Formula	Symmetry	System	Functional	Median phonon MFP for thermal transport [nm]	Median group velocity of heat-carrying phonons [km s⁻¹]	Median relaxation time τ of the heat carriers [ps]
Ba₃Zr₂VO₉	C2/m, monoclinic	at T = 600 K	r2SCAN+U	4.2	2.9	2.1
InGeSe	R3̄m, rhombohedral	at T = 600 K	r2SCAN+rVV10	41	1.8	23
CoTeO4	P2/m	at 300 K	r2SCAN+U+rVV10	37	3.9	9.5
KV₅S₈	Cm, monoclinic	at T = 600 K	r2SCAN meta-GGA	15	3.0	4.8